* Co6 Ge4 Hf1 Si2 in P-6m2, No. 187: DFT-r2SCAN unit cell volume 161.5 Å³, number of formula units Z 1
* 15R-ZnS in R3m: DFT-r2SCAN volume of the conventional unit cell (hexagonal axes) 587.5 Å³, number of atoms in the cell 30
* PdCuSi2 in P4/mmm: DFT-PBEsol unit cell volume (Z = 1) 52.98 Å³, volume per atom 13.25 Å³
* C1 Fe2 Ge2 Y2 in C2/m, No. 12: BEEF-vdW conventional cell volume (14 atoms) 227.5 Å³
* Al2 As3 In4 P3 in Cm, No. 8: PET-OMat-S+D3(BJ) (machine-learned potential) unit cell volume (Z = 2) 600.2 Å³
* Cu4 S1 Si2 Te5 in Cm, No. 8: DFT-r2SCAN volume of the conventional unit cell 586.4 Å³, number of formula units Z 2
* Fe1 Ir1 Mo1 Si1 in R3m, No. 160: DFT-PBEsol cell volume (hexagonal axes, Z = 3) 155.5 Å³
* Al4 Ba2 Ga1 In3 Sr2 in I4mm, No. 107: DFT-PBEsol conventional cell volume 677.9 Å³, number of formula units Z 2